NbOF (space group P63mc) was studied in a fit to the RPA's screening (on r²SCAN's bands), where its inverse screening length equals 1.38 Å⁻¹.
triclinic Bi₃SbO₇ (space group P1̄, triclinic) was studied in a fit to the RPA's screening (on r²SCAN's bands), where its inverse screening length equals 1.33 Å⁻¹.